Formula  Symmetry  Theory  Cell volume V (12 atoms) [Å³]
Ga2SiN3  I-4m2  r2SCAN  130.4